{"compound": "film of barium fluoride (111) [Fm-3m] on germanium dioxide (100) [P42/mnm], lattice match 2", "method": "r²SCAN+rVV10", "work of separation [J/m²]": 0.651, "shortest distance across [Å]": 1.87, "interface dipole [eV]": -1.63}
{"compound": "Pbcn W2C(010) on Pm-3m Ca3PN(110)", "method": "r²SCAN+rVV10", "remark": "this method failed a lab check: work of separation", "work of separation [J/m²]": 2.58}